Computed values

formula	symmetry	method	volume of the conventional unit cell [Å³]	number of formula units Z
Sc2Si2O7	P-1	r2SCAN+rVV10	469.9	4